The (11-20) face of TiNbC2 (titanium niobium carbide) (R-3m, No. 166) (t_film = 6.2 Å) was studied in PBEsol, where its work function φ equals 3.97 eV.
Within r2SCAN, the (0001) face of Er4Pt3 intermetallic (R-3m, No. 166) is found to have a work function φ of 2.51 eV.
Within PBE, the (101) surface of LiIrB (Fddd) is found to have a work function φ of 3.80 eV.
Within r2SCAN, the (110) face of CaMgSi (calcium magnesium silicide) (I4/mmm, No. 139) is found to have a work function φ of 3.02 eV.
The (010) face of Pd2Au3Ag intermetallic (C2/m, No. 12) (t_film = 12.8 Å) was studied in r2SCAN+rVV10, where its work function φ equals 4.88 eV.
Within LDA, the (010) face of monoclinic Cu2GeS3 (t_film = 5.7 Å) (remark: doubtful) is found to have a work function φ of 5.39 eV.
The (010) face of BaNiN (barium nickel nitride) (Pbcm, No. 57) was studied in r2SCAN, where its work function φ equals 1.94 eV.
A (100)-oriented slab of C5SiTa6 (approx. thickness: 10 Å, orientation: {110} (parent cubic basis)) was studied in PBE, where its work function φ equals 3.92 eV.